With DFT (r2SCAN), we obtain for monoclinic Cu3Ga8Ge4 (C2) a unit cell volume (30 atoms) of 508.0 Å³.

With MS2, we obtain for monoclinic PbMg5S3Se3 (Cm) a volume of the conventional unit cell of 622.6 Å³ and a number of atoms in the cell of 24.

With r2SCAN+rVV10, we obtain for orthorhombic KNbO2F2 (Cmc2_1) a volume of the conventional unit cell (Z = 4) of 369.8 Å³.

With DFT (r2SCAN), we obtain for orthorhombic LiLa4AgO8 (Cmmm) a unit cell volume (28 atoms) of 412.2 Å³.

With DFT (r2SCAN), we obtain for monoclinic Ba5SrO6 (C2/m) a unit-cell volume of 494.2 Å³ and a number of atoms in the cell of 24.

Calculations on Mo3Ir (Pm-3n) with mBEEF yield a volume of the unit cell of 119.6 Å³, a number of formula units Z of 2 and a volume per atom of 14.95 Å³.

Calculations on tetragonal Pt2AuZn (P4/mmm) with PET-MAD-S 1.6 (machine-learned potential) yield a volume of the conventional unit cell (Z = 1) of 61.53 Å³.

With DFT (PBEsol), we obtain for monoclinic Rb2Cu2ZrS4 (C2/m) a unit cell volume (Z = 2) of 379.8 Å³ and a volume per atom of 21.10 Å³.

Calculations on tetragonal Pt5PbP (P4/mmm) with SG4 yield a conventional cell volume of 112.6 Å³ and a number of atoms in the cell of 7.

Calculations on rhombohedral indium monoselenide (R-3m) with rev-vdW-DF2 yield a volume of the unit cell (hexagonal axes) of 361.2 Å³, a number of formula units Z of 6 and a volume per atom of 30.10 Å³.

Calculations on matlockite-type bismuth oxyiodide with PBE+D3(BJ) yield a volume of the unit cell (6 atoms) of 146.0 Å³ and a volume per atom of 24.33 Å³.

With PET-OMAD-S (machine-learned potential), we obtain for monoclinic TaNb3N4 (C2) a unit cell volume of 170.8 Å³ and a number of atoms in the cell of 16.

With DFT (PBEsol), we obtain for orthorhombic W4Si7Ge (Imm2) a unit cell volume of 325.3 Å³ and a number of atoms in the cell of 24.

Calculations on tetragonal NiIn2 (I4/mcm) with PET-OMat-S (machine-learned potential) yield a cell volume V of 228.5 Å³ and a number of formula units Z of 4.

With r2SCAN+rVV10, we obtain for AlB2-type zirconium diboride a unit-cell volume of 30.77 Å³ and a number of formula units Z of 1.

With WC, we obtain for monoclinic Cs5RbCl6 (P2/m) a unit cell volume (12 atoms) of 391.0 Å³.